{"formula": "SnZnCu2SSe3", "sg": "P1", "xc": "PET-MAD-S 1.6+D3(BJ) (machine-learned potential)", "unit cell volume [Å³]": 175.1, "number of atoms in the cell": 8}
{"formula": "hafnium silicide Hf3Si", "sg": "I-4", "xc": "HSE06", "cell volume V [Å³]": 642.7, "number of atoms in the cell": 32}
{"formula": "YCuW2O8", "sg": "P2/c", "xc": "r2SCAN", "unit-cell volume (24 atoms) [Å³]": 292.8}
{"formula": "AgTaO3 (silver tantalate)", "sg": "Pm-3m", "xc": "HSE06", "conventional cell volume [Å³]": 62.01, "number of atoms in the cell": 5}
{"formula": "D0a Ni3Nb", "xc": "HSE06+D3", "unit cell volume [Å³]": 91.52, "number of atoms in the cell": 8}
{"formula": "Al2InNAs2", "sg": "I-4m2", "xc": "PET-OMat-S+D3(BJ) (machine-learned potential)", "cell volume V (Z = 2) [Å³]": 228.4}
{"formula": "MgNbVO2F8", "sg": "Cm", "xc": "HSE06+D3(BJ)", "conventional cell volume [Å³]": 384.0, "number of formula units Z": 2}
{"formula": "Ni2PdGa2 intermetallic", "sg": "P3m1", "xc": "PBE", "volume of the conventional unit cell [Å³]": 71.80, "number of atoms in the cell": 5}
{"formula": "TlBO2 (thallium metaborate)", "sg": "P21", "xc": "r2SCAN", "unit cell volume (8 atoms) [Å³]": 139.4}
{"formula": "In3P2Sb", "sg": "Imm2", "xc": "PET-MAD-S 1.6+D3(BJ) (machine-learned potential)", "cell volume (12 atoms) [Å³]": 336.4}
{"formula": "Sn3SiO8", "sg": "Immm", "xc": "r2SCAN", "volume of the unit cell [Å³]": 264.3, "number of formula units Z": 2}
{"formula": "barium magnesium tin selenide BaMgSn2Se6", "sg": "C2/m", "xc": "r2SCAN", "unit-cell volume [Å³]": 620.0, "number of formula units Z": 2}
{"formula": "Zn2CuBS4", "sg": "I-4", "xc": "PBEsol", "unit-cell volume (16 atoms) [Å³]": 261.6, "volume per atom [Å³]": 16.35}
{"formula": "CdAl2Se4", "sg": "Cccm", "xc": "HSE06", "unit-cell volume [Å³]": 679.5, "number of formula units Z": 4}
{"formula": "technetium aluminum boride Tc2AlB2", "sg": "P4/mbm", "xc": "PBEsol", "volume of the conventional unit cell [Å³]": 102.1, "number of formula units Z": 2}
{"formula": "SrMg2Hf2O7", "sg": "I4/mmm", "xc": "r2SCAN", "unit-cell volume (24 atoms) [Å³]": 298.1}
{"formula": "GdTaO4 (gadolinium tantalate)", "sg": "P2/c", "xc": "r2SCAN", "conventional cell volume (Z = 2) [Å³]": 151.7, "volume per atom [Å³]": 12.64}
{"formula": "osmium oxide Os9O10", "sg": "P-1", "xc": "r2SCAN", "unit cell volume (19 atoms) [Å³]": 217.9}
{"formula": "TiTa2Mo", "sg": "P42/mmc", "xc": "PBEsol", "unit cell volume [Å³]": 265.9, "number of atoms in the cell": 16}
{"formula": "silver zinc indium sulfide AgZn3InS5", "sg": "P1", "xc": "r2SCAN", "unit cell volume (Z = 2) [Å³]": 428.8}
{"formula": "iron manganese oxide FeMn3O7", "sg": "R-3", "xc": "PBE+U", "unit cell volume (hexagonal axes, 66 atoms) [Å³]": 768.2}
{"formula": "Pt2Al3 intermetallic", "sg": "P-3m1", "xc": "LDA", "unit cell volume [Å³]": 78.13, "number of atoms in the cell": 5}
{"formula": "Ac2NBr3", "sg": "Ibam", "xc": "r2SCAN+rVV10", "conventional cell volume [Å³]": 709.4, "number of formula units Z": 4}
{"formula": "CuSbSe", "sg": "Pbcn", "xc": "r2SCAN", "volume of the unit cell (Z = 24) [Å³]": 1786}